Computed values

Crystal, Symmetry, Method, "Degree of anharmonicity at room temperature (SCPH, machine-learned potential corrected to r2SCAN)"
PbSbO2Cl, Cmcm, "self-consistent phonons (a learned potential corrected by r²SCAN, on DFT's structure as the potential relaxed it when warm)", 0.28